compound	space group	method	result
Ca6Sn2ON	Fm-3m	r²SCAN	DOS at the Fermi level (SOC included) 0.43 per eV per atom
Ni2SbTe3	C2/m	r²SCAN	DOS at the Fermi level (SOC included) 0.58 per eV per atom
Cu₂PtSn	Pmmn	r²SCAN	DOS at the Fermi level (SOC included) 0.37 per eV per atom
AlAt₅Ba₅	C2/m	r2SCAN+rVV10	DOS at the Fermi level (SOC included) 0.19 per eV per atom
Au₃Mg	Cmcm	r²SCAN	DOS at the Fermi level (SOC included) 0.25 per eV per atom
Au₈CaIn₂	C2/m	r²SCAN	DOS at the Fermi level (SOC included) 0.25 per eV per atom
La₅Rh₂Sb	I4/mcm	r²SCAN	DOS at the Fermi level (SOC included) 0.71 per eV per atom
Ge₂LaPdPt	P4/nmm	r²SCAN	DOS at the Fermi level (SOC included) 0.50 per eV per atom
Al₂Ir₂RhSnY₃	Amm2	r²SCAN	DOS at the Fermi level (SOC included) 0.59 per eV per atom
YbInI4	P2/m	r2SCAN+rVV10	DOS at the Fermi level (SOC included) 1.41 per eV per atom
FeMoTa₄	P4/mmm	r²SCAN	DOS at the Fermi level (SOC included) 0.58 per eV per atom
LaNiPdSbSn	P4/nmm	r²SCAN	DOS at the Fermi level (SOC included) 0.40 per eV per atom
Sn₂Sr	Fd3̄m	r²SCAN	DOS at the Fermi level (SOC included) 0.26 per eV per atom
Te₈TiZr₄	C2/m	r2SCAN+rVV10	DOS at the Fermi level (SOC included) 0.43 per eV per atom
MnTa₃Te₈	R3m	r2SCAN+rVV10	DOS at the Fermi level (SOC included) 0.53 per eV per atom
Au12Zn3Al	P4/mmm	r²SCAN	DOS at the Fermi level (SOC included) 0.31 per eV per atom
Au₆Bi₂Ca	P3m1	r²SCAN	DOS at the Fermi level (SOC included) 0.32 per eV per atom
AuCoSb₂	P3̄m1	r²SCAN	DOS at the Fermi level (SOC included) 0.50 per eV per atom
InPtSb	P4/nmm	r²SCAN	DOS at the Fermi level (SOC included) 0.42 per eV per atom
BaIn2SnBi2	Pmc21	r2SCAN+rVV10	DOS at the Fermi level (SOC included) 0.40 per eV per atom
CuHfZn	Immm	r²SCAN	DOS at the Fermi level (SOC included) 0.71 per eV per atom; cohesive energy with SOC 3.98 eV per atom
Ta2NiTe6	C2/m	r2SCAN+rVV10	DOS at the Fermi level (SOC included) 0.29 per eV per atom
ScZnSb2	Cm	r²SCAN	DOS at the Fermi level (SOC included) 0.42 per eV per atom
HfTi5Al3	P63/mcm	r²SCAN	DOS at the Fermi level (SOC included) 1.00 per eV per atom; cohesive energy with SOC 4.78 eV per atom
ZrFe4Pt	F-43m	r²SCAN	DOS at the Fermi level (SOC included) 0.92 per eV per atom; cohesive energy with SOC 5.14 eV per atom
AuBa₂Cu	R3m	r2SCAN+rVV10	DOS at the Fermi level (SOC included) 0.52 per eV per atom
Ag₄EuSb₂	R3̄m	r²SCAN	DOS at the Fermi level (SOC included) 0.29 per eV per atom
CaMgSn	P4/nmm	r²SCAN	DOS at the Fermi level (SOC included) 0.03 per eV per atom
Ag₄La₅Sn	P4/mmm	r²SCAN	DOS at the Fermi level (SOC included) 0.83 per eV per atom
CaIr₂TaZr	I4̄m2	r²SCAN	DOS at the Fermi level (SOC included) 0.53 per eV per atom; cohesive energy with SOC 6.28 eV per atom
Bi₅Ca₈S	I4̄	r2SCAN+rVV10	DOS at the Fermi level (SOC included) 0.32 per eV per atom
FeO₈Tc₂Tl	P1̄	r2SCAN+U	DOS at the Fermi level (SOC included) 0.28 per eV per atom